Simulation summary

hybrid DFT (HSE06) gives K2NaInBr4 [P2/m, No. 10] a cell volume (Z = 1) of 279.4 Å³ and a volume per atom of 34.93 Å³.
PET-OMat-S (machine-learned potential) gives HfTa3Mn2Au18 [I4mm] a unit cell volume (Z = 2) of 864.9 Å³.
r²SCAN+rVV10 predicts that PdAuTe4 [P2/m, No. 10] has a volume of the conventional unit cell of 154.9 Å³ and a number of atoms in the cell of 6.
PBE+U gives NiZnSi2O6 [C2/c] a conventional cell volume of 449.2 Å³, a number of atoms in the cell of 40 and a volume per atom of 11.23 Å³.